Computed values

- monoclinic Ca₅MnSe₆ in C2/m, T/K = 600: r2SCAN+rVV10 phonon frequency below which 50% of the heat is carried for a grain size of 100 nm 60 1/cm, phonon frequency below which 90% of the heat is carried for a grain size of 100 nm 159 1/cm
- Ba2MnNbO6 in I4/mmm, at 600 K: r2SCAN+U phonon frequency below which 50% of the heat is carried for a grain size of 100 nm 105 1/cm, phonon frequency below which 90% of the heat is carried for a grain size of 100 nm 342 1/cm